Ga₅P₂AsSb₂ (space group I-4m2, tetragonal), -3% (001) biaxial strain, out-of-plane dimension fixed | MS-PBEl | calculated band gap 0.68 eV
Na₃UF₈ (space group I4/mmm, tetragonal) | DFT-HSE06 | calculated band gap 3.35 eV